{"compound": "amorphous SiO2/predominantly crystalline HfO2 with an oxide layer of 75% lutetium and 25% titanium", "method": "r2SCAN with HSE06's opening", "remark": "a learned potential made the glass", "computed VBM-to-CBM gap of the slab [eV]": 4.614}
{"compound": "amorphous SiO2/predominantly crystalline HfO2 with an oxide layer of 75% gallium and 25% thallium", "method": "r2SCAN with HSE06's opening", "remark": "a learned potential made the glass", "computed VBM-to-CBM gap of the slab [eV]": 4.780}
{"compound": "amorphous SiO2/predominantly crystalline HfO2 with an oxide layer of 50% molybdenum and 50% zirconium", "method": "r2SCAN with HSE06's opening", "remark": "a learned potential made the glass", "computed VBM-to-CBM gap of the slab [eV]": 3.401}